r²SCAN predicts that La$_{5}$Ag$_{4}$Al (P4/mmm, No. 123) has an energy above hull of 20 meV/atom, a cohesive energy of 3.76 eV/atom, a states at Fermi level of 0.69 per eV per atom, an unenhanced Sommerfeld coefficient of 16.2 mJ/(mol K²) and a density of 6.89 g/cm³.
PBEsol+DMFT predicts that Co4N3 (I4/mmm) has an electronic heat capacity coefficient γ of 25.389 mJ/(mol K²).
r²SCAN predicts that SrLaPdAg (Amm2, No. 38) has an energy above hull of 75 meV/atom, a cohesive energy of 3.67 eV/atom, a states at Fermi level of 0.75 per eV per atom, an unenhanced Sommerfeld coefficient of 7.08 mJ/(mol K²) and a density of 6.51 g/cm³.
r²SCAN gives TiNiIrZn (I$\bar{4}$m2, No. 119) an energy above hull of 0.0 meV/atom, a cohesive energy of 5.10 eV/atom, a states at Fermi level of 0.34 per eV per atom, an unenhanced Sommerfeld coefficient of 3.20 mJ/(mol K²), a density of 11.38 g/cm³ and a formation energy with spin-orbit coupling of -0.608 eV/atom.
r²SCAN predicts that NaBa3Os2O9 (P63/mmc) has an energy above hull of 14 meV/atom, a cohesive energy of 5.43 eV/atom, a states at Fermi level of 0.31 per eV per atom, an unenhanced Sommerfeld coefficient of 11.1 mJ/(mol K²), a density of 7.40 g/cm³ and a formation energy with spin-orbit coupling of -2.167 eV/atom.
r²SCAN gives Ti2NbC (C2/m) a vibrational entropy (50 K) of 6.4 J/(mol K), a vibrational entropy (100 K) of 23.6 J/(mol K), a vibrational entropy (200 K) of 59.6 J/(mol K), a vibrational entropy (298 K) of 89.2 J/(mol K), a vibrational entropy (600 K) of 150.8 J/(mol K) and a vibrational entropy (1000 K) of 199.6 J/(mol K).
PET-OMAD-S (machine-learned potential) predicts that InAl$_{2}$P$_{2}$Sb (Imm2, No. 44) has a lowest optical phonon at the zone centre (negative if imaginary) of 67.28 cm⁻¹, a mean linear thermal expansion coefficient at 300 K of 4.212 10⁻⁶/K, a mean Grüneisen parameter at 300 K of 0.543, a heat capacity at constant pressure at 300 K of 132.84 J/(mol K) and an entropy at 298.15 K of 176.04 J/(mol K).
r²SCAN gives PdAl5 (I4/mcm) an energy above hull of 30 meV/atom, a cohesive energy of 3.98 eV/atom, a states at Fermi level of 0.20 per eV per atom, an unenhanced Sommerfeld coefficient of 2.82 mJ/(mol K²) and a density of 3.98 g/cm³.
r2SCAN+rVV10 gives Tl$_{4}$Ce$_{3}$InSe$_{8}$ (R$\bar{3}$m, No. 166) an energy above hull of 37 meV/atom, a cohesive energy of 4.23 eV/atom, a states at Fermi level of 0.33 per eV per atom, an unenhanced Sommerfeld coefficient of 12.3 mJ/(mol K²), a density of 6.87 g/cm³ and a formation energy with spin-orbit coupling of -1.274 eV/atom.
r²SCAN predicts that Mg$_{5}$CdO$_{6}$ (C2/m, No. 12) has a vibrational entropy (50 K) of 5 J/(mol K), a vibrational entropy (100 K) of 30 J/(mol K), a vibrational entropy (200 K) of 115 J/(mol K), a vibrational entropy (298 K) of 198 J/(mol K), a vibrational entropy (600 K) of 379 J/(mol K) and a vibrational entropy (1000 K) of 526 J/(mol K).
PET-OMAD-S (machine-learned potential) gives GaAlPSb (P-4m2) a lowest optical phonon at the zone centre (negative if imaginary) of 55.54 cm⁻¹, a mean linear thermal expansion coefficient at 300 K of 6.910 10⁻⁶/K, a mean Grüneisen parameter at 300 K of 0.847, a heat capacity at constant pressure at 300 K of 90.36 J/(mol K) and an entropy at 298.15 K of 121.32 J/(mol K).
PBEsol+DMFT gives bilayer nickelate La$_{3}$Ni$_{2}$O$_{6}$ (-2.4% (001) biaxial strain) an electronic heat capacity coefficient γ of 9.92 mJ/(mol K²).